Calculated properties

Within r²SCAN, KAlH4 (potassium aluminum hydride) (P4/mmm, no. 123) is found to have a shear modulus of 22 GPa and a Young's modulus (Y) of 54 GPa.
spinel Cr2O4Zn was studied in r²SCAN+U, where its shear modulus equals 79 GPa and its Young's modulus (Y) equals 209 GPa.
Within r²SCAN, K3Li3P2 (potassium lithium phosphide) (P3m1, no. 156) is found to have a shear modulus of 11 GPa and a Young's modulus (Y) of 27 GPa.
LiCo2Si (lithium cobalt silicide) (Fm-3m, no. 225) was studied in r²SCAN, where its shear modulus equals 136 GPa and its Young's modulus (Y) equals 330 GPa.
Li8Bi2PdO10 (lithium bismuth palladium oxide) (C2/m, no. 12) was studied in r²SCAN, where its shear modulus equals 58.8 GPa, its Young's modulus (Y) equals 142 GPa, its Poisson's ratio σ equals 0.21, its crystal density equals 5.68 g/cc, its K equals 81.0 GPa and its elastic anisotropy index Aᵁ equals 0.39.
Within r²SCAN, LiBe2AlO4 (lithium beryllium aluminum oxide) (R-3m, no. 166) is found to have a shear modulus of 139 GPa and a Young's modulus (Y) of 331 GPa.
Within r²SCAN, Al2GeS (Pna2_1, no. 33) is found to have a shear modulus of 38 GPa and a Young's modulus (Y) of 95 GPa.
intermetallic TiMnFe (Imma, no. 74) was studied in r²SCAN, where its shear modulus equals 85.1 GPa, its Young's modulus (Y) equals 208 GPa, its Poisson's ratio σ equals 0.22, its crystal density equals 6.53 g/cc, its K equals 123 GPa and its elastic anisotropy index Aᵁ equals 0.18.
Within r²SCAN, LaHfN2 (lanthanum hafnium nitride) (R-3m, no. 166) is found to have a shear modulus of 125 GPa and a Young's modulus (Y) of 309 GPa.
intermetallic LaYRu2Sn2 (Cm, no. 8) was studied in r²SCAN, where its shear modulus equals 38.4 GPa, its Young's modulus (Y) equals 98.8 GPa, its Poisson's ratio σ equals 0.29, its crystal density equals 7.92 g/cc, its K equals 77.1 GPa and its elastic anisotropy index Aᵁ equals 0.65.
AsCHf2 (P6_3/mmc, no. 194) was studied in r²SCAN, where its shear modulus equals 120 GPa, its Young's modulus (Y) equals 295 GPa, its Poisson's ratio σ equals 0.23, its crystal density equals 11.6 g/cc, its K equals 180 GPa and its elastic anisotropy index Aᵁ equals 0.25.
CoFeO6Sb (P-31c, no. 163) was studied in r²SCAN+U, where its shear modulus equals 99.1 GPa, its Young's modulus (Y) equals 255 GPa, its Poisson's ratio σ equals 0.28, its crystal density equals 5.99 g/cc, its K equals 191 GPa and its elastic anisotropy index Aᵁ equals 0.17.
BaNi3Au2 (P6/mmm) was studied in r²SCAN, where its shear modulus equals 44.8 GPa, its Young's modulus (Y) equals 117 GPa, its Poisson's ratio σ equals 0.31, its crystal density equals 10.9 g/cc, its K equals 100 GPa and its elastic anisotropy index Aᵁ equals 0.11.
Na2O7TeU (Imma, no. 74) was studied in r²SCAN, where its shear modulus equals 32 GPa and its Young's modulus (Y) equals 86 GPa.
Sr2Ta2O7 (strontium tantalum oxide) (Cmcm, no. 63) was studied in r²SCAN, where its shear modulus equals 76.7 GPa, its Young's modulus (Y) equals 195 GPa, its Poisson's ratio σ equals 0.27, its crystal density equals 6.99 g/cc, its K equals 134 GPa and its elastic anisotropy index Aᵁ equals 0.75.
intermetallic Sc4Au3Zn (R-3m, no. 166) was studied in r²SCAN, where its shear modulus equals 41.8 GPa, its Young's modulus (Y) equals 111 GPa, its Poisson's ratio σ equals 0.33, its crystal density equals 9.03 g/cc, its K equals 106 GPa and its elastic anisotropy index Aᵁ equals 0.60.
Within r²SCAN+rVV10, SrAs4 (strontium arsenide) (P4_12_12, no. 92) is found to have a shear modulus of 10.7 GPa, a Young's modulus (Y) of 29.2 GPa, a Poisson's ratio σ of 0.36, a crystal density of 4.36 g/cc, a K of 32.7 GPa and an elastic anisotropy index Aᵁ of 1.1.
AsN3Zn2 (Cmc2_1, no. 36) was studied in r²SCAN, where its shear modulus equals 88 GPa and its Young's modulus (Y) equals 226 GPa.
double perovskite BiCl6Cs2Na was studied in r²SCAN+rVV10, where its shear modulus equals 13.0 GPa, its Young's modulus (Y) equals 32.9 GPa, its Poisson's ratio σ equals 0.27, its crystal density equals 3.78 g/cc, its K equals 23.6 GPa and its elastic anisotropy index Aᵁ equals 0.64.
Within r²SCAN, intermetallic YbMgSn (P-62m, no. 189) is found to have a shear modulus of 37.4 GPa, a Young's modulus (Y) of 89.4 GPa, a Poisson's ratio σ of 0.19, a crystal density of 6.77 g/cc, a K of 48.6 GPa and an elastic anisotropy index Aᵁ of 0.12.
Within r²SCAN, Nb2CrMn5B2 (niobium chromium manganese boride) (P4/mbm, no. 127) is found to have a shear modulus of 117 GPa, a Young's modulus (Y) of 270 GPa, a Poisson's ratio σ of 0.16, a crystal density of 7.53 g/cc, a K of 129 GPa and an elastic anisotropy index Aᵁ of 0.51.
ScFe5 (F-43m) was studied in r²SCAN, where its shear modulus equals 68.6 GPa, its Young's modulus (Y) equals 176 GPa, its Poisson's ratio σ equals 0.28, its crystal density equals 6.75 g/cc, its K equals 133 GPa and its elastic anisotropy index Aᵁ equals 0.05.
Within r²SCAN+rVV10, La3MgO (Pm-3m) is found to have a shear modulus of 35 GPa and a Young's modulus (Y) of 89 GPa.
Within r²SCAN, Ta2Ru3Si2 (tantalum ruthenium silicide) (R3m, no. 160) is found to have a shear modulus of 111 GPa, a Young's modulus (Y) of 290 GPa, a Poisson's ratio σ of 0.31, a crystal density of 11.2 g/cc, a K of 249 GPa and an elastic anisotropy index Aᵁ of 0.04.
intermetallic GdRh3 (P6_3/mmc, no. 194) was studied in r²SCAN, where its shear modulus equals 64.9 GPa, its Young's modulus (Y) equals 174 GPa, its Poisson's ratio σ equals 0.34, its crystal density equals 11.2 g/cc, its K equals 177 GPa and its elastic anisotropy index Aᵁ equals 0.22.
K2Sc2NpSe6 (potassium scandium neptunium selenide) (C2/m, no. 12) was studied in r²SCAN+rVV10, where its shear modulus equals 21.4 GPa, its Young's modulus (Y) equals 53.4 GPa, its Poisson's ratio σ equals 0.25, its crystal density equals 4.60 g/cc, its K equals 34.3 GPa and its elastic anisotropy index Aᵁ equals 0.83.
Within r²SCAN, Mn2Zn6Ge (manganese zinc germanide) (C2/m, no. 12) is found to have a shear modulus of 47.0 GPa, a Young's modulus (Y) of 119 GPa, a Poisson's ratio σ of 0.27, a crystal density of 7.42 g/cc, a K of 86.7 GPa and an elastic anisotropy index Aᵁ of 0.16.
intermetallic YPd9Bi2 (P4/mmm, no. 123) was studied in r²SCAN, where its shear modulus equals 47.3 GPa, its Young's modulus (Y) equals 127 GPa, its Poisson's ratio σ equals 0.35, its crystal density equals 11.8 g/cc, its K equals 140 GPa and its elastic anisotropy index Aᵁ equals 0.16.
intermetallic HfIrPd2 (P4/mmm, no. 123) was studied in r²SCAN, where its shear modulus equals 106 GPa, its Young's modulus (Y) equals 275 GPa, its Poisson's ratio σ equals 0.30, its crystal density equals 15.5 g/cc, its K equals 226 GPa and its elastic anisotropy index Aᵁ equals 0.31.
Within r²SCAN, half-Heusler NiSbY is found to have a shear modulus of 61 GPa and a Young's modulus (Y) of 152 GPa.
Within r²SCAN+rVV10, C8H9NO9Zn (P-1) is found to have a shear modulus of 13.1 GPa, a Young's modulus (Y) of 33.9 GPa, a Poisson's ratio σ of 0.30, a crystal density of 2.13 g/cc, a K of 26.6 GPa and an elastic anisotropy index Aᵁ of 1.6.
Within r²SCAN, intermetallic LaPdAuIn (R3m, no. 160) is found to have a shear modulus of 25.7 GPa, a Young's modulus (Y) of 69.5 GPa, a Poisson's ratio σ of 0.35, a crystal density of 9.98 g/cc, a K of 76.2 GPa and an elastic anisotropy index Aᵁ of 0.25.